Crystal; Symmetry; Functional; Unit cell volume (60 atoms) [Å³]
LaYAl2O6; Pmc21; r²SCAN; 633.6